First-principles data

When substitutional phosphorus on the nitrogen site (P_N) in SnSc3N2 in P63/mmc, no. 194 (1 in 12) is calculated with SG4, the electronic DOS in a window of about ±0.4 eV centered on the Fermi energy is 0.264 states/eV per atom. We ran r2SCAN meta-GGA on CaHfCu2 in P4/mmm and found that its V/N is 19.2 Å³/atom. When Rb3CsSe2 in Pmc21, no. 26 is calculated with r2SCAN+rVV10, the E_hull is 2 meV per atom, the atomization energy per atom is 2.73 eV atom⁻¹ and the density is 3.89 g/cc. We ran r2SCAN meta-GGA on RuV2B2 in Cmmm, no. 65 and found that its density is 7.52 g/cc, its formation energy ΔE_cp relative to the most competing phases is 12 meV per atom, its atomization energy per atom is 6.31 eV atom⁻¹ and its DOS at the Fermi level is 0.61 per eV per atom.